First-principles data

| Formula | Symmetry | Functional | Result | observed |
|---|---|---|---|---|
| monoclinic NiP2 | - | HSE | calculated least direct gap 1.44 eV | optical gap 0.73 eV (300 K, direct) |
| YInSe3 | R3m, #160 | HSE | calculated least direct gap 1.49 eV; calculated band gap with spin-orbit coupling 1.34 eV; calculated least direct gap with spin-orbit coupling 1.34 eV | - |
| Bi3FeO7 | P21, #4 | r2SCAN+U | calculated least direct gap 0.80 eV | - |
| Ba3MnTi2O8 | P-3m1, #164 | HSE | calculated least direct gap 4.59 eV | - |
| Na5RhO4 | C2/m, #12 | HSE | calculated least direct gap 1.84 eV | - |
| RhVO4 | Pnc2 | HSE | calculated least direct gap 1.74 eV; calculated band gap with spin-orbit coupling 1.30 eV | - |
| CsPb(BF4)Br2 | P-4m2, #115 | HSE | calculated least direct gap 3.97 eV; calculated band gap with spin-orbit coupling 2.71 eV; calculated least direct gap with spin-orbit coupling 2.94 eV | - |
| RbGaSiO4 | P31c | HSE | calculated least direct gap 5.88 eV; calculated band gap with spin-orbit coupling 5.87 eV | - |